{"formula": "tetragonal triuranium silicide", "xc": "PET-OMat-S (machine-learned potential)", "volume of the unit cell (Z = 4) [Å³]": 305.5}
{"formula": "Ta₅W₃", "sg": "#229", "xc": "optB86b-vdW", "volume of the unit cell [Å³]": 273.0, "number of atoms in the cell": 16}
{"formula": "Cs₂P₃", "sg": "#69", "xc": "r2SCAN+rVV10", "volume of the unit cell (Z = 8) [Å³]": 1401}
{"formula": "Zr₄CuGe", "sg": "#124", "xc": "r2SCAN meta-GGA", "volume of the unit cell [Å³]": 236.2, "number of formula units Z": 2, "volume per atom [Å³]": 19.68}